First-principles data

InY₅N₆ (space group #10) by GGA-PBEsol => unit-cell volume 168.5 Å³, number of formula units Z 1
PtTiGe₂ (space group #31) by GGA-PBEsol => conventional cell volume 130.0 Å³, number of atoms in the cell 8
HgCd₆Se₃Te₄ (space group #160) by HSEsol => cell volume V (hexagonal axes) 1315 Å³, number of atoms in the cell 42
Zr₄TiHf₃N₂ (space group #69) by HSE12 => unit cell volume 720.4 Å³, number of atoms in the cell 40
Cd₄RbAs₃ (space group #123) by GGA-PBE => unit cell volume (Z = 1) 225.1 Å³, volume per atom 28.14 Å³
GaRhBr₆ (space group #5) by r²SCAN+D3(BJ) => conventional cell volume 430.6 Å³, number of atoms in the cell 16
Bi₂In (space group #191) by SevenNet-0 (machine-learned potential) => volume of the unit cell (Z = 1) 94.01 Å³
Au₂AgCsSe₂ (space group #12) by r²SCAN+D3(BJ)-ATM => unit cell volume (12 atoms) 366.7 Å³, volume per atom 30.56 Å³
Ruddlesden–Popper Ti₂Sr₃O₇ by BLYP => unit-cell volume (24 atoms) 325.7 Å³
SmSO₅H (space group #14) by r²SCAN => unit cell volume (Z = 4) 356.2 Å³
Fe₂LaCaC₂ (space group #74) by GGA-PBEsol => volume of the conventional unit cell 383.7 Å³, number of atoms in the cell 24, volume per atom 15.99 Å³
Al₃Ir₃Si₄ (space group #229) by GGA-PBE => cell volume (40 atoms) 624.0 Å³